Within r2SCAN meta-GGA, wolframite-type indium orthovanadate is found to have a volume of the conventional unit cell (Z = 2) of 131.7 Å³.